Calculated properties

At the VASP (PBE+U) level, As incorporated into Ga32In4N36 shows a trap energy E_T − E_V of 0.1578 eV, a hole-capture barrier energy of 0.00232 eV and a log₁₀ of the hole capture rate constant of -6.32 cm³/s.
According to r2SCAN+U, SrV2F6 in P-31m has a ρ_calc of 3.78 g cm⁻³ and an energy above the lowest-energy combination of other phases of 28 meV/atom.
At the PBEsol with the coupling to phonons level, orthorhombic Ra5Ba in #65 shows an electronic specific heat coefficient γ of 18.94 mJ/(mol K²).
At the GGA-PBE level, CaCuN in I4/mmm shows a ρ_calc of 3.96 g cm⁻³, an energy above the lowest-energy combination of other phases of -50 meV/atom, a crystal binding energy relative to isolated atoms of 4.10 eV per atom and a DOS at E_F of 0.09 per eV per atom.
According to DFT-LDA, tetragonal GaAlN2 in #123 (-2% uniaxial deformation along [001]) has a minimum optical phonon frequency ω_min at the Γ point (imaginary modes negative) of 235.1 1/cm.
At the r²SCAN level, rhombohedral KMnAsO4 in #148 shows a ρ_calc of 3.50 g cm⁻³, an energy above the lowest-energy combination of other phases of 0 meV/atom and a crystal binding energy relative to isolated atoms of 4.45 eV per atom.
According to PBE+D3(BJ), a sheet of SnSSe in C2/m (1 layer) has a cleavage energy E_cl of 0.33 J m⁻².
At the GGA-PBEsol level, tetragonal titanium dihydride (under +3.38% shear between [001] and [110]) shows a minimum optical phonon frequency ω_min at the Γ point (imaginary modes negative) of 1124 1/cm, an electron-phonon coupling constant λ of 0.243 and an electron MFP at 300 K of 7.818 nm.
At the r2SCAN+rVV10 level, monoclinic mercurous oxide in #15 shows a ρ_calc of 12.18 g cm⁻³, an energy above the lowest-energy combination of other phases of 18 meV/atom and a crystal binding energy relative to isolated atoms of 1.73 eV per atom.
According to r²SCAN, orthorhombic Li2CaF4 in #63 has an E_f of -3.56 eV per atom.
According to GGA-PBEsol, L10 TiGa in #123 has an E_f of -0.52 eV per atom.
According to r2SCAN+rVV10, orthorhombic CrSbTe3 in #62 has a volume per atom of 29.2 Å³ per atom.